Calculated properties

PBEsol run on Ba5 In4 S7 Te4 in No. 44 finished: conventional cell volume = 1231 Å³, number of formula units Z = 2
r²SCAN+rVV10 run on K2Mg3SiAs4 in C222 finished: unit cell volume = 509.8 Å³, number of atoms in the cell = 20, volume per atom = 25.49 Å³
r2SCAN run on rocksalt AlAs in No. 225 finished: unit-cell volume = 145.6 Å³, number of atoms in the cell = 8
OFR2 run on LaIrSiO in P4/nmm finished: conventional cell volume (8 atoms) = 130.6 Å³, volume per atom = 16.33 Å³
PET-OMat-S (machine-learned potential) run on Au1 K1 P1 Rb1 in No. 11 finished: unit cell volume (Z = 2) = 250.3 Å³, volume per atom = 31.29 Å³
HSE06+D3 run on Bi3 I9 La2 Te3 in No. 8 finished: unit cell volume = 1322 Å³, number of atoms in the cell = 34
r2SCAN run on chalcopyrite CaGeN₂ finished: cell volume V = 210.2 Å³, number of formula units Z = 4
MACE-MPA-0 (machine-learned potential) run on Ba2CoMoO6 in Fm-3m finished: unit cell volume = 560.5 Å³, number of formula units Z = 4
PBE+D3(BJ) run on Re1 S1 Se7 W3 in No. 156 finished: volume of the unit cell = 231.5 Å³, number of atoms in the cell = 12
PET-MAD-S 1.6 (machine-learned potential) run on Mg2AlGa3O8 in R-3m finished: cell volume V (hexagonal axes) = 426.0 Å³, number of formula units Z = 3, volume per atom = 10.14 Å³
r2SCAN run on Ag4 Al1 In3 Mg2 Sr2 in No. 8 finished: unit cell volume = 583.4 Å³, number of formula units Z = 2
r2SCAN run on LiHgAs in P63mc finished: unit cell volume (Z = 2) = 124.3 Å³, volume per atom = 20.72 Å³
PBEsol run on S2 Ti1 in No. 136 finished: volume of the unit cell (Z = 2) = 113.5 Å³, volume per atom = 18.92 Å³
PET-OMAD-S (machine-learned potential) run on Nb2 O10 Ta1 V1 in No. 8 finished: unit-cell volume (28 atoms) = 368.8 Å³, volume per atom = 13.17 Å³
MS-B86bl run on LiTaF6 in Fm-3m finished: conventional cell volume (Z = 4) = 517.0 Å³, volume per atom = 16.16 Å³
r2SCAN run on Cd1 Hg1 La1 Sc1 in No. 216 finished: conventional cell volume (16 atoms) = 418.7 Å³
PBE run on Ge5Si9 in Cm finished: volume of the conventional unit cell = 605.4 Å³, number of formula units Z = 2, volume per atom = 21.62 Å³
revPBE+D3 run on Ba3 Gd2 P4 S16 in No. 60 finished: unit cell volume (Z = 4) = 2395 Å³
r2SCAN run on Al1 P3 in No. 166 finished: cell volume V (hexagonal axes) = 411.3 Å³, number of atoms in the cell = 24
r²SCAN+rVV10 run on Cd1 F4 in No. 12 finished: conventional cell volume (Z = 2) = 131.2 Å³
HSEsol run on defect chalcopyrite ZnGa₂S₄ finished: cell volume = 286.2 Å³, number of atoms in the cell = 14
mBEEF run on Ge1 Li1 N1 in No. 186 finished: unit cell volume (6 atoms) = 71.32 Å³, volume per atom = 11.89 Å³
r2SCAN run on Ti₂InN MAX phase finished: unit cell volume = 114.4 Å³, number of atoms in the cell = 8
HSE06 run on NaCl-type LaN finished: conventional cell volume = 147.5 Å³, number of formula units Z = 4